Q: What does r²SCAN give for Ra5Cl2F8 [I4/mmm]?
A: The density ρ is 6.44 g/cm^3, the signed distance to the hull of all other phases (positive above) is 2 meV atom⁻¹ and the E_coh per atom is 4.97 eV per atom.

Q: What does PET-OMat-S (machine-learned potential) give for ZrSiC2 [P3m1]?
A: The lowest zone-center optical phonon frequency (negative if imaginary) is 163.9 cm^-1.

Task: estimate the vdW-DF-cx result for NiAs-type SnCu [P6_3/mmc] (at 6 GPa) (remark: without LO-TO splitting).
Answer: maximum zone-center phonon frequency (no LO-TO splitting) 269 cm^-1

Task: estimate the GGA-PBE result for LaAgTi2O6 [P4/mmm] (+2.4% biaxial strain in the (001) plane) (remark: doubtful).
Answer: average electron effective mass 0.69 mₑ

Task: estimate the r²SCAN result for ScAl3O6 [P1] (remark: without LO-TO splitting).
Answer: maximum zone-center phonon frequency (no LO-TO splitting) 905 cm^-1

Q: What does the RPA on the volume (on PBEsol's orbitals) give for Rb6Po2S [P-3m1]?
A: The V_RPA is 48.43 A^3/atom.

Task: estimate the r²SCAN+rVV10 result for Ba2H3I [P-3m1].
Answer: density ρ 4.82 g/cm^3, signed distance to the hull of all other phases (positive above) -12 meV atom⁻¹ and E_coh per atom 3.23 eV per atom

Task: estimate the r²SCAN result for PdSb2 [I4/mmm].
Answer: density ρ 7.92 g/cm^3, signed distance to the hull of all other phases (positive above) 202 meV atom⁻¹, E_coh per atom 3.21 eV per atom and electronic density of states at the Fermi level N(E_F) 0.31 per eV per atom
Experimentally, PdSb2 (pyrite, Pa-3) has a density of 8.625 g/cm³ (298 K).